DFT results

Cd31FeO16Te16 (C2) was studied in r2SCAN (remark: the magnetic order is undecided), where its total spin moment equals 4.06 μB per formula unit.

Within r2SCAN, the lithium gold selenide LiAuSe2 (#12) is found to have a net magnetic moment per formula unit of 0.00 μB.